DFT results

When tetragonal Sc2CrPd9 (No. 123) is calculated with DFT-r2SCAN, the energy above hull is 9 meV/atom, the cohesive energy is 4.66 eV/atom, the states at Fermi level is 0.78 per eV per atom, the unenhanced Sommerfeld coefficient is 22.0 mJ/(mol K²) and the density is 9.88 g/cm³.